Computed values

According to r2SCAN+rVV10, non-crystalline In0.79Sn0.13Ga0.08O1.565 (remark: a learned potential made the glass) has a harmonic heat capacity (500 K) of 0.425 J/(g K) and a harmonic heat capacity (600 K) of 0.437 J/(g K).

At the r2SCAN+rVV10 level, non-crystalline Si0.54Zr0.25Al0.21OxNy (N/(N+O) = 0.51) (remark: a learned potential made the glass) shows a harmonic heat capacity (500 K) of 0.768 J/(g K) and a harmonic heat capacity (600 K) of 0.813 J/(g K).

According to r2SCAN+rVV10, amorphous Sn63Ga32Zn5 oxide (remark: a learned potential made the glass) has a harmonic heat capacity (100 K) of 0.165 J/(g K), a harmonic heat capacity (150 K) of 0.250 J/(g K), a harmonic heat capacity (200 K) of 0.317 J/(g K), a harmonic heat capacity (250 K) of 0.368 J/(g K), a harmonic heat capacity (300 K) of 0.405 J/(g K) and a harmonic heat capacity (400 K) of 0.453 J/(g K).

At the r2SCAN+rVV10 level, non-crystalline C0.38H0.24B0.2N0.18 (3.118 g/cm3) (remark: a learned potential made the glass; the glass is under strong stress) shows a harmonic heat capacity (500 K) of 1.36 J/(g K) and a harmonic heat capacity (600 K) of 1.59 J/(g K).

According to r2SCAN+rVV10, non-crystalline Hf0.68Ba0.19Al0.13OxNy (N/(N+O) = 0.31) (remark: a learned potential made the glass) has a harmonic heat capacity (500 K) of 0.321 J/(g K) and a harmonic heat capacity (600 K) of 0.332 J/(g K).

According to r2SCAN+rVV10, non-crystalline In2O3-Al2O3-Ga2O3-SnO2 (15 mol% Al2O3, 13.1 mol% SnO2 and 10.3 mol% Ga2O3, balance In2O3) (remark: a learned potential made the glass) has a harmonic heat capacity (100 K) of 0.174 J/(g K), a harmonic heat capacity (150 K) of 0.255 J/(g K), a harmonic heat capacity (200 K) of 0.318 J/(g K), a harmonic heat capacity (250 K) of 0.365 J/(g K), a harmonic heat capacity (300 K) of 0.400 J/(g K) and a harmonic heat capacity (400 K) of 0.444 J/(g K).

According to r2SCAN+rVV10, non-crystalline In0.64Ga0.36O1.5 (remark: a learned potential made the glass) has a harmonic heat capacity (500 K) of 0.459 J/(g K) and a harmonic heat capacity (600 K) of 0.473 J/(g K).

At the r2SCAN+rVV10 level, non-crystalline La2O3-GeO2-TeO2 (22 mol% La2O3 and 11 mol% GeO2, balance TeO2) (remark: a learned potential made the glass) shows a harmonic heat capacity (100 K) of 0.187 J/(g K), a harmonic heat capacity (150 K) of 0.253 J/(g K), a harmonic heat capacity (200 K) of 0.299 J/(g K), a harmonic heat capacity (250 K) of 0.334 J/(g K), a harmonic heat capacity (300 K) of 0.359 J/(g K) and a harmonic heat capacity (400 K) of 0.391 J/(g K).

According to r2SCAN+rVV10, non-crystalline Ta0.93Lu0.07O2.43 (remark: a learned potential made the glass) has a harmonic heat capacity (500 K) of 0.343 J/(g K) and a harmonic heat capacity (600 K) of 0.356 J/(g K).

According to r2SCAN+rVV10, non-crystalline Si0.91B0.09OxNy (N/(N+O) = 0.9) (remark: a learned potential made the glass) has a harmonic heat capacity (100 K) of 0.160 J/(g K), a harmonic heat capacity (150 K) of 0.312 J/(g K), a harmonic heat capacity (200 K) of 0.456 J/(g K), a harmonic heat capacity (250 K) of 0.585 J/(g K), a harmonic heat capacity (300 K) of 0.695 J/(g K) and a harmonic heat capacity (400 K) of 0.863 J/(g K).

At the r2SCAN+rVV10 level, non-crystalline SiO2/Al2O3-doped HfO2 (19.7 mol% SiO2 and 3.6 mol% Al2O3) (remark: a learned potential made the glass) shows a harmonic heat capacity (500 K) of 0.376 J/(g K) and a harmonic heat capacity (600 K) of 0.391 J/(g K).

According to r2SCAN+rVV10, amorphous Hf65Si22Y13 oxide (remark: a learned potential made the glass) has a harmonic heat capacity (500 K) of 0.387 J/(g K) and a harmonic heat capacity (600 K) of 0.402 J/(g K).

At the r2SCAN+rVV10 level, amorphous La78Ta14Zr8 oxide (remark: a learned potential made the glass) shows a harmonic heat capacity (100 K) of 0.165 J/(g K), a harmonic heat capacity (150 K) of 0.232 J/(g K), a harmonic heat capacity (200 K) of 0.278 J/(g K), a harmonic heat capacity (250 K) of 0.309 J/(g K), a harmonic heat capacity (300 K) of 0.330 J/(g K) and a harmonic heat capacity (400 K) of 0.356 J/(g K).

At the r2SCAN+rVV10 level, non-crystalline SnO2-Al2O3-ZnO (21.2 mol% Al2O3 and 9.7 mol% ZnO, balance SnO2) (remark: a learned potential made the glass) shows a harmonic heat capacity (100 K) of 0.166 J/(g K), a harmonic heat capacity (150 K) of 0.261 J/(g K), a harmonic heat capacity (200 K) of 0.340 J/(g K), a harmonic heat capacity (250 K) of 0.401 J/(g K), a harmonic heat capacity (300 K) of 0.447 J/(g K) and a harmonic heat capacity (400 K) of 0.508 J/(g K).

At the DFT-r2SCAN level, amorphous Fe68Co19B13 (remark: a learned potential made the glass; some cells are partly ordered) shows a harmonic heat capacity (500 K) of 0.470 J/(g K) and a harmonic heat capacity (600 K) of 0.477 J/(g K).

According to r2SCAN+rVV10, non-crystalline Al0.76B0.18Si0.06O1.53 (remark: a learned potential made the glass) has a harmonic heat capacity (100 K) of 0.227 J/(g K), a harmonic heat capacity (150 K) of 0.400 J/(g K), a harmonic heat capacity (200 K) of 0.556 J/(g K), a harmonic heat capacity (250 K) of 0.687 J/(g K), a harmonic heat capacity (300 K) of 0.793 J/(g K) and a harmonic heat capacity (400 K) of 0.945 J/(g K).

According to DFT-r2SCAN, a-Co76Sc11Si13 (remark: a learned potential made the glass) has a harmonic heat capacity (500 K) of 0.452 J/(g K) and a harmonic heat capacity (600 K) of 0.457 J/(g K).

At the r2SCAN+rVV10 level, non-crystalline Al0.63Hf0.15Zr0.15Y0.07OxNy (N/(N+O) = 0.4) (remark: a learned potential made the glass) shows a harmonic heat capacity (100 K) of 0.163 J/(g K), a harmonic heat capacity (150 K) of 0.266 J/(g K), a harmonic heat capacity (200 K) of 0.354 J/(g K), a harmonic heat capacity (250 K) of 0.424 J/(g K), a harmonic heat capacity (300 K) of 0.479 J/(g K) and a harmonic heat capacity (400 K) of 0.553 J/(g K).